Calculated properties

Gd5Se2O10Br3 in No. 12 / HSE / computed maximum gap around the Fermi energy: 4.910 eV / computed HOMO-LUMO gap: 4.910 eV / highest spin moment of any atom: 6.846 μB
SnGeSi2O8 in No. 6 / HSE06@PBE / computed maximum gap around the Fermi energy: 4.303 eV / computed HOMO-LUMO gap: 4.303 eV